Calculated properties

rhombohedral BiSc(BO3)2 (R-3, no. 148)
functional: DFT-r2SCAN
net magnetic moment: 0.00 μB per formula unit

double perovskite Sr2CoNbO6 (Fm-3m, no. 225)
functional: r2SCAN+U
total spin moment: 0.00 μB per formula unit